Simulation summary

When ordered Cd0.2Zn0.8S (R3m) is calculated with Stillinger-Weber (force field), the C44 is 24.86 GPa, the ν (Hill average) is 0.336, the polycrystalline longitudinal sound velocity is 5.260 km/s, the isotropic aggregate VS is 2.614 km/s and the ΘD (elastic) is 318.0 K.

When Li3CeBi2S6 (C2/m) is calculated with r²SCAN, the number of electrons in occupied 3p states per S atom is 4.8 and the band center ε_3p − E_VBM of occupied S states is -3.32 eV.

When Ba2NiPt6Si (R-3m) is calculated with r²SCAN, the average QTAIM atomic volume of Ba is 24.4 Å3, the average QTAIM atomic volume of Ni is 11.5 Å3, the average QTAIM atomic volume of Pt is 22.4 Å3 and the average QTAIM atomic volume of Si is 10.5 Å3.

We ran PET-OMat-S (machine-learned potential) on TiTaSi (P4/nmm) and found that its frequency of the lowest Γ-point optical mode (negative values denote imaginary frequencies) is 132.0 cm-1.

When BaMgGe (P213) is calculated with r²SCAN, the calculated band-gap energy is 0.79 eV.

When Rb3IrF8 (P63mc) is calculated with r²SCAN, the calculated smallest valence-to-conduction band separation at the same k-point is 1.66 eV and the calculated E_gap with SO coupling is 1.71 eV.

When Li2BaAu3 (P6/mmm) is calculated with r2SCAN+rVV10, the rigidity modulus is 17 GPa and the Young's modulus of elasticity is 47 GPa.

When RbBiSTe (R3m) is calculated with r²SCAN, the heat of formation is -0.81 eV per atom.

We ran r²SCAN on CuPt2S4 (P2/m) and found that its rms atomic displacement of copper per Cartesian direction at 0 K is 0.050 Å, its rms atomic displacement of platinum per Cartesian direction at 0 K is 0.028 Å and its rms atomic displacement of sulfur per Cartesian direction at 0 K is 0.045 Å.

When Li3Nb7O19 (P63/m) is calculated with r²SCAN, the average QTAIM atomic volume of Li is 4.0 Å3, the average QTAIM atomic volume of Nb is 8.8 Å3 and the average QTAIM atomic volume of O is 13.8 Å3.

We ran HSE06 on Li2CaRhF8 (Cmmm) and found that its calculated smallest valence-to-conduction band separation at the same k-point is 2.36 eV.

We ran HSE06 on CsHgInF6 (Imma) and found that its calculated band-gap energy is 3.96 eV.

We ran HSE06 on KO2 (potassium superoxide) (C2/c) and found that its calculated band-gap energy is 2.79 eV.

When Ge4RuP4 (P1) is calculated with r²SCAN, the frequency of the lowest Γ-point optical mode (negative values denote imaginary frequencies) is 139.7 cm-1.

We ran r²SCAN on In2AlAs2Sb (I-4m2) (remark: without LO-TO splitting) and found that its ω_max(Γ) is 331 cm-1.

When ordered Ba0.5Sr1.5Si (Pmc21) (at 600 kelvin) is calculated with r²SCAN, the third- to second-order force ratio F3/F2 in percent at classical thermal displacements is 26, the four-phonon percentage of the total scattering rate of heat-carrying phonons is 21 and the tunnelling contribution as a percentage of thermal conductivity is 30.